Computed values

Formula  Symmetry  Method  Remark  Result
Ca2HgCuP2  P-6m2  DFT-HSE06  -  unit-cell volume 126.5 Å³; number of atoms in the cell 6; volume per atom 21.09 Å³
VFe5C2  P21  r2SCAN+rVV10  doubtful  unit-cell volume (16 atoms) 156.7 Å³; volume per atom 9.795 Å³
Ba3SrTaNbO9  P3m1  DFT-PBEsol  -  cell volume 232.2 Å³; number of atoms in the cell 15; volume per atom 15.48 Å³
LuPt2Ga2  P-3m1  DFT-r2SCAN  -  unit cell volume 93.75 Å³; number of formula units Z 1